* Tl3Pr3HfS8 (R-3m): r2SCAN+rVV10 average Bader volume of Tl 31.0 Å³, average Bader volume of Pr 19.9 Å³, average Bader volume of Hf 12.7 Å³, average Bader volume of S 31.2 Å³
* LiTaCl6 (P-31m, trigonal): r2SCAN+rVV10 average Bader volume of Li 3.5 Å³, average Bader volume of Ta 10.7 Å³, average Bader volume of Cl 30.7 Å³
* Sc5Mg2Pt2In (P4/mbm, tetragonal): r2SCAN meta-GGA average Bader volume of Sc 13.7 Å³, average Bader volume of Mg 18.3 Å³, average Bader volume of Pt 39.9 Å³, average Bader volume of In 40.3 Å³
* C17H13CoN2Se2 (P-1): r2SCAN+rVV10 average Bader volume of N 16.0 Å³, average Bader volume of H 6.3 Å³, average Bader volume of Co 10.5 Å³, average Bader volume of C 10.5 Å³, average Bader volume of Se 29.0 Å³
* brownmillerite Ca2FeGaO5: r2SCAN+U average Bader volume of Ca 11.7 Å³, average Bader volume of Fe 7.4 Å³, average Bader volume of Ga 9.2 Å³, average Bader volume of O 14.2 Å³
* SrLa3Ni (Pm-3m, cubic): r2SCAN meta-GGA average Bader volume of Sr 29.9 Å³, average Bader volume of La 41.9 Å³, average Bader volume of Ni 31.4 Å³
* Sm-type gadolinium: r2SCAN meta-GGA average Bader volume of Gd 34.3 Å³
* SrPd4AlSn2 (R-3m): r2SCAN meta-GGA average Bader volume of Sr 20.1 Å³, average Bader volume of Pd 22.4 Å³, average Bader volume of Al 6.7 Å³, average Bader volume of Sn 22.2 Å³
* Sr2Co2As2N (C2/m, monoclinic): r2SCAN meta-GGA average Bader volume of Sr 18.2 Å³, average Bader volume of Co 13.2 Å³, average Bader volume of As 27.6 Å³, average Bader volume of N 14.3 Å³
* BaMgPtAl (R3m, rhombohedral): r2SCAN meta-GGA average Bader volume of Ba 32.9 Å³, average Bader volume of Mg 12.4 Å³, average Bader volume of Pt 47.5 Å³, average Bader volume of Al 14.5 Å³
* La7SbBr12 (R-3, rhombohedral): r2SCAN+rVV10 average Bader volume of La 24.5 Å³, average Bader volume of Sb 40.5 Å³, average Bader volume of Br 40.1 Å³
* CaFe12B6 (R-3m, rhombohedral): r2SCAN meta-GGA average Bader volume of Ca 12.5 Å³, average Bader volume of Fe 10.9 Å³, average Bader volume of B 9.5 Å³
* BaCa2Ga2Al3 (P63/mmc, hexagonal): r2SCAN meta-GGA average Bader volume of Ba 28.9 Å³, average Bader volume of Ca 15.3 Å³, average Bader volume of Ga 34.8 Å³, average Bader volume of Al 21.7 Å³
* Rb2AgPdF6 (Fm-3m, cubic): r2SCAN meta-GGA average Bader volume of Rb 24.6 Å³, average Bader volume of Ag 15.9 Å³, average Bader volume of Pd 12.7 Å³, average Bader volume of F 14.2 Å³
* C9H7AgBF4N7 (P21/m, monoclinic): r2SCAN+rVV10 average Bader volume of Ag 20.9 Å³, average Bader volume of B 1.0 Å³, average Bader volume of C 8.8 Å³, average Bader volume of N 12.8 Å³, average Bader volume of H 5.7 Å³, average Bader volume of F 16.1 Å³
* AgAsOS (P21, monoclinic): r2SCAN meta-GGA average Bader volume of Ag 22.7 Å³, average Bader volume of As 19.0 Å³, average Bader volume of O 15.9 Å³, average Bader volume of S 25.3 Å³
* Sr2Pt3AgGe4 (P-4m2, tetragonal): r2SCAN meta-GGA average Bader volume of Sr 17.9 Å³, average Bader volume of Pt 24.9 Å³, average Bader volume of Ag 19.8 Å³, average Bader volume of Ge 17.6 Å³
* La12RuIr6 (R-3, rhombohedral): r2SCAN meta-GGA average Bader volume of La 26.6 Å³, average Bader volume of Ru 32.9 Å³, average Bader volume of Ir 37.6 Å³
* CeTe3 (Cmcm): r2SCAN+rVV10 average Bader volume of Ce 21.2 Å³, average Bader volume of Te 34.7 Å³
* Sr2ZrTiO6 (P4mm, tetragonal): r2SCAN meta-GGA average Bader volume of Sr 16.6 Å³, average Bader volume of Zr 9.6 Å³, average Bader volume of Ti 6.9 Å³, average Bader volume of O 13.7 Å³
* Rb3CrF7 (P4/mbm, tetragonal): r2SCAN+U average Bader volume of Rb 25.3 Å³, average Bader volume of Cr 6.3 Å³, average Bader volume of F 15.3 Å³
* K4As2O7 (C2/c): r2SCAN meta-GGA average Bader volume of K 20.8 Å³, average Bader volume of As 8.4 Å³, average Bader volume of O 19.3 Å³
* Sb16Se3 (R-3m, rhombohedral): r2SCAN+rVV10 average Bader volume of Sb 29.9 Å³, average Bader volume of Se 29.2 Å³
* YMg2Ti3S8 (R-3m, rhombohedral): r2SCAN meta-GGA average Bader volume of Y 14.0 Å³, average Bader volume of Mg 6.6 Å³, average Bader volume of Ti 10.0 Å³, average Bader volume of S 29.7 Å³
* C16H16CuN2O5 (P-1, triclinic): r2SCAN+rVV10 average Bader volume of N 12.7 Å³, average Bader volume of H 5.7 Å³, average Bader volume of Cu 10.3 Å³, average Bader volume of C 9.6 Å³, average Bader volume of O 16.9 Å³
* C10H11N3O3 (P-1): r2SCAN+rVV10 average Bader volume of C 9.1 Å³, average Bader volume of H 6.1 Å³, average Bader volume of O 16.2 Å³, average Bader volume of N 11.6 Å³
* Ag4Au5Zn (P4/mmm, tetragonal): r2SCAN meta-GGA average Bader volume of Ag 15.9 Å³, average Bader volume of Au 19.1 Å³, average Bader volume of Zn 11.1 Å³
* Pt5SiSb (P4/mmm, tetragonal): r2SCAN meta-GGA average Bader volume of Pt 18.0 Å³, average Bader volume of Si 7.1 Å³, average Bader volume of Sb 15.6 Å³
* RbBS3 (P21/c): r2SCAN meta-GGA average Bader volume of Rb 29.2 Å³, average Bader volume of B 3.6 Å³, average Bader volume of S 28.9 Å³
* Ba4BiAsI2 (P2/m, monoclinic): r2SCAN+rVV10 average Bader volume of Ba 31.3 Å³, average Bader volume of Bi 60.0 Å³, average Bader volume of As 50.3 Å³, average Bader volume of I 57.3 Å³
* CsHf2Cl9 (P2/c, monoclinic): r2SCAN+rVV10 average Bader volume of Cs 37.0 Å³, average Bader volume of Hf 11.6 Å³, average Bader volume of Cl 31.0 Å³
* AgC3O2N4H3 (P-1, triclinic): r2SCAN+rVV10 average Bader volume of Ag 20.5 Å³, average Bader volume of C 7.0 Å³, average Bader volume of O 15.0 Å³, average Bader volume of N 11.4 Å³, average Bader volume of H 5.0 Å³